tetragonal BiCuPd₆ [P4/mmm, #123] | r2SCAN meta-GGA | absorption cross section per particle volume (C_abs/V) for a small sphere immersed in water, 400 to 700 nm 14 μm²/μm³ | absorption cross section per particle volume (C_abs/V) for a small sphere immersed in water, 700 to 1350 nm 4.1 μm²/μm³
zinc-blende indium monoantimonide(100) surface [F4̄3m, #216], half a layer of In termination above Sb | r²SCAN+rVV10 | outward relaxation of surface In atoms relative to the slab center -1.40 Å